DFT results

Compound; Symmetry; System; Theory; Result; experimental value
AlInS3; Cmc2_1, No. 36; electrons in the conduction band; HSE06 + SOC; "Seebeck coefficient at 900 K (doping 1e+18 per cm³) -646 μV/K; Seebeck coefficient at 900 K (doping 1e+19 per cm³) -449 μV/K; Seebeck coefficient at 900 K (doping 1e+20 per cm³) -259 μV/K; Seebeck coefficient at 900 K (doping 1e+21 per cm³) -116 μV/K"; -
O7VY3; C222_1, No. 20; -; r²SCAN + SOC; "valence spin splitting 0.00 meV; conduction spin splitting 0.00 meV"; -
NbRhV2; Ama2, No. 40; -; r²SCAN; "permittivity at 633 nm (ε1) -12; permittivity at 633 nm (ε2) 44"; -
CuO4S; C2/c, No. 15; -; r²SCAN shifted to the HSE06 gap; "refractive index at long wavelengths 1.68; electronic permittivity 2.84; refractive index at 589 nm 1.71; birefringence at long wavelengths 0.105; birefringence at 589 nm 0.115; Abbe number 31"; CuO4S (Pnma): refractive index 1.733 (at 589 nm, 298 K)